AgAsMgO$_4$ in I$\bar{4}$, Ag vacancy; r2SCAN with HSE06 band edges (remark: further charges may be stable); charge-state transition level (0/-) referenced to the VBM: 1.75 eV; charge-state transition level (0/-) under the CBM: 1.77 eV
La3CuSiSe7 in P63, Zr on La's site; DD-RSH-CAM; charge-state transition level (+/0) referenced to the VBM: 1.79 eV; charge-state transition level (+/0) under the CBM: 0.69 eV